Q: What does r²SCAN give for Th4Be3C5 (space group Pmm2)?
A: The share of sunlight that a flat surface absorbs is 54 %, the plasmonic quality −ε1/ε2 at 633 nm is 0.00, the reflectance at 633 nm is 45 % and the transmittance of daylight through a film 10 nm thick is 39 %.

Q: What does r²SCAN give for BaNiRuSb2 (space group P4/nmm, tetragonal)?
A: The formation energy is -0.55 eV per atom.

Q: What does r²SCAN give for CaAg4Sb2 (space group R-3m, rhombohedral)?
A: The density is 7.60 g/cm³, the energy above competing phases is 22 meV/atom, the cohesive energy is 2.99 eV/atom and the states at Fermi level is 0.14 per eV per atom.

Task: estimate the GGA-PBEsol result for LiScSe2 (space group Imma, orthorhombic) (remark: doubtful).
Answer: static dielectric constant 27.0